Calculated properties

Crystal & Space group & Functional & Remark & Result \\
\hline
NiCoFePd & Pmmm & r²SCAN & another spin order may be lower & total magnetic moment per formula unit 6.04 μB \\
CuBrCl & P2/m & HSE06+D3(BJ) & another spin order may be lower & magnetic moment 1.00 μB/formula unit \\
CdBa$_{2}$Se$_{3}$ & Pnma & r²SCAN+rVV10 & - & magnetic moment 0.00 μB per formula unit \\
Co$_{5}$Si & P6$_{3}$/mmc & r²SCAN & - & total spin moment per formula unit 7.52 μB \\
DyNaO$_{2}$ & R$\bar{3}$m & HSE06 & other calculations of this phase find no net moment & magnetic moment 5.0 μB/formula unit \\
Pt$_{2}$Ca$_{2}$Li & Immm & r²SCAN & - & magnetic moment 0.00 μB/formula unit \\
NbCrO$_{5}$ & P$\bar{1}$ & r²SCAN+U+rVV10 & - & magnetic moment 0.00 μB per formula unit \\
Rh$_{3}$SrO$_{6}$ & Pnma & r²SCAN & the magnetic order is undecided & total magnetization per formula unit 0.07 μ_B \\
BeS & P6$_{3}$mc & r²SCAN & - & total spin moment 0.00 μB per formula unit \\
GaFeCo$_{2}$ & P4/mmm & HISS & other calculations of this phase find no net moment & magnetic moment per formula unit 6.05 μB \\
AgHfTi2S6 & P-31m & r²SCAN & - & magnetic moment per formula unit 0.00 μB \\
MnFe4SiB2 & I4/mcm & r²SCAN & - & magnetic moment 11.0 μB/formula unit \\
GaReGe & P4/nmm & r²SCAN & - & net moment per formula unit 0.00 μB \\
FePd$_{3}$ & C2/m & LAK & another spin order may be lower & total magnetization per formula unit 4.16 μ_B \\
Co2Pd4As3 & Amm2 & r²SCAN & - & total magnetization 0.00 μB per formula unit \\
Bi$_{2}$Pb$_{5}$Te$_{8}$ & P$\bar{3}$m1 & r²SCAN+rVV10 & - & total magnetic moment per formula unit 0.00 μB \\
SnRbI$_{2}$Cl & Pnma & HSE06 & - & total magnetic moment 0.00 μB/formula unit \\
SnNiO$_{3}$ & R3c & HSE06 & not the ground state & net magnetic moment 2.0 μB per formula unit \\
Mn$_{2}$CuAuAs$_{2}$ & P$\bar{4}$m2 & RPBE & another spin order may be lower & net moment per formula unit 7.04 μB \\
SnCu$_{3}$Mn$_{4}$ & R$\bar{3}$m & r²SCAN & - & total magnetic moment 0.00 μB per formula unit \\
WNbO$_{2}$Cl$_{6}$ & Imm2 & r²SCAN+rVV10 & the magnetic order is undecided & total spin moment 1.0 μB per formula unit \\
Pb$_{3}$Zr$_{5}$ & P6$_{3}$/mcm & r²SCAN+rVV10 & - & magnetic moment 0.00 μB/formula unit \\
Mg$_{2}$ThC$_{2}$ & P$\bar{3}$m1 & r²SCAN+rVV10 & - & magnetic moment 0.00 μB/formula unit \\
Co$_{3}$Fe$_{2}$Si & P$\bar{3}$m1 & vdW-DF-cx & - & total magnetic moment per formula unit 9.68 μB \\
Pd$_{2}$RhFe$_{3}$ & Pmm2 & r²SCAN & - & total spin moment per formula unit 11.06 μB \\
Ni$_{8}$Co$_{3}$ & C2/m & r²SCAN & - & total magnetization 11.40 μB per formula unit \\
LiNa$_{2}$PS$_{4}$ & I$\bar{4}$ & HSE06 & - & magnetic moment 0.00 μB/formula unit \\
Ga$_{6}$Fe$_{6}$Sc & Immm & r²SCAN & - & magnetic moment 14.27 μB per formula unit \\
RhIn$_{6}$Cl$_{3}$ & R$\bar{3}$c & r²SCAN+rVV10 & - & magnetic moment 0.00 μB per formula unit \\
Ta2Fe3Ga & P63/mmc & PW91 & other calculations of this phase find no net moment & total spin moment 4.72 μB per formula unit \\
FeCo & R$\bar{3}$m & PBE & - & total magnetic moment per formula unit 4.17 μB \\
ZnSrSi & P6$_{3}$/mmc & r²SCAN & - & total spin moment 0.00 μB/formula unit \\